Computed values

| crystal | symmetry | functional | remark | result |
|---|---|---|---|---|
| ScRhNiIn | F-43m, cubic | DFT-PBEsol | - | volume of the conventional unit cell 249.0 Å³; number of atoms in the cell 16 |
| GeSi7 | C2/m, monoclinic | MACE-MPA-0 (machine-learned potential) | - | volume of the conventional unit cell 664.4 Å³; number of formula units Z 4 |
| LiTlHfF6 | P312, trigonal | DFT (r2SCAN) | - | conventional cell volume (9 atoms) 152.7 Å³ |
| Li3Hg2In3Se8 | P-4, tetragonal | DFT (LDA) | - | volume of the unit cell (Z = 1) 417.0 Å³ |
| Cr3C2 | R-3c | DFT (r2SCAN) | - | cell volume (hexagonal axes, Z = 6) 278.9 Å³; volume per atom 9.296 Å³ |
| La6CoZn2 | P-62m, hexagonal | DFT (r2SCAN) | - | volume of the conventional unit cell 254.8 Å³; number of atoms in the cell 9; volume per atom 28.31 Å³ |
| Mn6Ir2N | C2/m, monoclinic | DFT (r2SCAN) | - | volume of the conventional unit cell 466.9 Å³; number of atoms in the cell 36 |
| Fe3RuV2O12 | Cc | r2SCAN+U | - | volume of the conventional unit cell (Z = 4) 745.9 Å³; volume per atom 10.36 Å³ |
| Sc2GeTe | I-42d, tetragonal | DFT (r2SCAN) | - | unit cell volume 512.2 Å³; number of atoms in the cell 16 |
| In3Al4P4Sb3 | R3m, rhombohedral | DFT-PBEsol | - | cell volume (hexagonal axes, 42 atoms) 1087 Å³ |
| Y2O2Te (yttrium oxytelluride) | I4/mmm, tetragonal | DFT (r2SCAN) | - | unit-cell volume (Z = 2) 191.9 Å³ |
| Si2SnGe | P21/m, monoclinic | DFT-PBEsol | - | cell volume V (16 atoms) 383.4 Å³ |
| Ag2TiTeO6 | R3, rhombohedral | DFT (r2SCAN) | - | cell volume V (hexagonal axes) 394.8 Å³; number of atoms in the cell 30; volume per atom 13.16 Å³ |
| MgZr2Sn | P4/mmm, tetragonal | DFT (r2SCAN) | - | unit cell volume (4 atoms) 86.95 Å³ |
| TlAg2AsSe4 | I222, orthorhombic | r2SCAN+rVV10 | - | unit cell volume (16 atoms) 412.8 Å³ |
| Fe5Co4Pt | P4/mmm, tetragonal | SevenNet-0 (machine-learned potential) | doubtful: it relaxed to a cell whose proportions differ from the given one's by over 8% | cell volume V (10 atoms) 117.8 Å³ |
| MgCuAl | Imma, orthorhombic | AM05 | - | conventional cell volume (12 atoms) 186.7 Å³ |
| MnNiP4 | P2/m, monoclinic | DFT-PBEsol | - | unit cell volume 76.69 Å³; number of atoms in the cell 6 |
| Sc2In2S | R-3m | hybrid DFT (HSE06) | - | cell volume (hexagonal axes) 337.4 Å³; number of formula units Z 3 |
| rock-salt indium monoarsenide | Fm-3m, cubic | GFN1-xTB (tight binding) | - | unit-cell volume (Z = 4) 156.1 Å³; volume per atom 19.51 Å³ |
| beta-K2SO4-type thallous selenate | - | HSEsol | it relaxed far from the starting structure | volume of the unit cell 526.4 Å³; number of formula units Z 4; volume per atom 18.80 Å³ |
| Rb2Zn2TeS4 | C2/m, monoclinic | r2SCAN+rVV10 | - | unit cell volume 484.6 Å³; number of atoms in the cell 18 |
| NbVN | P31m, trigonal | r2SCAN+rVV10 | - | cell volume V (Z = 3) 107.0 Å³ |
| SrHg2InBi | C2/m, monoclinic | DFT-PBEsol | - | unit cell volume 565.5 Å³; number of atoms in the cell 20; volume per atom 28.27 Å³ |